Calculated properties

CaGa2O4 (Fd-3m), at 300 K by r2SCAN meta-GGA -> wavenumber below which vibrational modes carry 50% of the heat current 58 cm-1, wavenumber below which vibrational modes carry 90% of the heat current 201 cm-1